Calculated properties

Calculations on monoclinic ordered Zr₀.₅Ti₀.₅TaO₄ (P2/m, monoclinic) (pressurized to 7.5 GPa) with r2SCAN meta-GGA yield a density of states within about 0.4 eV of the Fermi energy of 0.314 states/eV per atom, a spin polarisation in the vicinity of the Fermi level of 62.76 % and a highest spin moment of any atom of 0.868 μB.